BaO9Si4 (space group P321), temperature: 600 K by r2SCAN → median phonon group velocity (heat-carrying modes, κ_max direction) 2.3 km s⁻¹, median phonon lifetime (heat-carrying modes, κ_max direction) 2.0 ps
CdCsSe3Y (space group Cmcm), temperature: 300 K by r²SCAN+rVV10 → median speed of the phonons responsible for heat conduction along the hardest heat-flow direction 0.83 km s⁻¹, median relaxation time τ of the heat carriers in the most thermally resistive direction 11 ps